Computed values

- Ti3AlO (space group Cmcm, orthorhombic): r2SCAN average interband ε2 from 800 to 2500 nm 33.5, ⟨σ_abs⟩/V over the 700–1350 nm band for a small sphere in H₂O 5.8 μm² per μm³, ⟨σ_abs⟩/V over the 400–700 nm band for a small sphere in H₂O 14.8 μm² per μm³
- TiNb5C5 (space group C2/m, monoclinic): r2SCAN average interband ε2 from 800 to 2500 nm 34.1, ⟨σ_abs⟩/V over the 700–1350 nm band for a small sphere in H₂O 5.1 μm² per μm³, ⟨σ_abs⟩/V over the 400–700 nm band for a small sphere in H₂O 13.0 μm² per μm³